Simulation summary

Task: estimate the r²SCAN result for Rh4ZrLa2Sb3 (P-4m2).
Answer: energy above hull 81 meV/atom, cohesive energy 5.28 eV/atom, states at Fermi level 0.73 per eV per atom, unenhanced Sommerfeld coefficient 17.2 mJ/(mol K²), density 8.77 g/cm³ and formation energy with spin-orbit coupling -0.979 eV/atom

Q: What does r²SCAN give for Cu3Sn with 2/10 substitution of Sn atoms by Ga?
A: The volume change on forming from the elements is -9.25 %, the heat of formation is -0.0199 eV/atom and the energy above competing phases is 0.0200 eV/atom.

Task: estimate the r²SCAN result for Cu2Mg2LaGe2 (R-3m).
Answer: energy above hull 30 meV/atom, cohesive energy 3.73 eV/atom, states at Fermi level 0.23 per eV per atom, unenhanced Sommerfeld coefficient 3.85 mJ/(mol K²) and density 5.77 g/cm³

Task: estimate the r²SCAN result for Ga4InPt3Y2 (P-4m2).
Answer: energy above hull 54 meV/atom, cohesive energy 4.81 eV/atom, states at Fermi level 0.45 per eV per atom, unenhanced Sommerfeld coefficient 10.7 mJ/(mol K²), density 10.06 g/cm³ and formation energy with spin-orbit coupling -0.900 eV/atom

Task: estimate the PBEsol+DMFT result for Mo4SiGe (I422).
Answer: electronic heat capacity coefficient γ 15.222 mJ/(mol K²)

Q: What does r²SCAN give for Zr4C2AsS (P-6m2)?
A: The energy above hull is 24 meV/atom, the cohesive energy is 6.82 eV/atom, the states at Fermi level is 0.37 per eV per atom, the unenhanced Sommerfeld coefficient is 6.96 mJ/(mol K²) and the density is 6.44 g/cm³.

Task: estimate the r²SCAN result for AlP (P42/mnm).
Answer: isochoric heat capacity (50 K) 5.8 J/(mol K), isochoric heat capacity (100 K) 16.8 J/(mol K), isochoric heat capacity (200 K) 33.6 J/(mol K), isochoric heat capacity (298 K) 41.0 J/(mol K), isochoric heat capacity (600 K) 47.4 J/(mol K) and isochoric heat capacity (1000 K) 49.0 J/(mol K)
Experimentally, AlP (zincblende, F-43m) has a heat capacity of 42 J/(mol K) (298.15 K).

Task: estimate the PBEsol+DMFT result for Bi2CuAu2Co (C2/m).
Answer: electronic heat capacity coefficient γ 17.580 mJ/(mol K²)